Q: What does HSE06 give for Bi2Sb2F15 (P1)?
A: The total magnetic moment is 0.00 μB/formula unit.

Q: What does PBE give for CsKTeO3 (P63)?
A: The total magnetic moment is 0.00 μB/formula unit.